Simulation summary

TiAuCuZn (space group F-43m) by PBEsol => unit cell volume 231.5 Å³, number of formula units Z 4
Zr2IrPtGaAl (space group Amm2) by r2SCAN => unit cell volume 206.7 Å³, number of formula units Z 2
Ca2FeWO6 (space group P-1) by r²SCAN+U => unit cell volume 119.4 Å³, number of formula units Z 1, volume per atom 11.94 Å³
Tl2Pd3Se4 (space group P2_1/c) by HSE06 => unit cell volume 417.8 Å³, number of atoms in the cell 18, volume per atom 23.21 Å³
D03 Fe3Ga (space group Fm-3m) by PBEsol => unit cell volume (Z = 4) 181.9 Å³
MgAs4 (space group P2_1/c) by r²SCANh => unit cell volume 233.1 Å³, number of formula units Z 2
BaIn2Te4 (space group P4/nbm) by r2SCAN => unit cell volume (Z = 2) 542.0 Å³
InGa2AlN2P2 (space group Pm) by PET-OMAD-S (machine-learned potential) => unit cell volume 264.9 Å³, number of atoms in the cell 16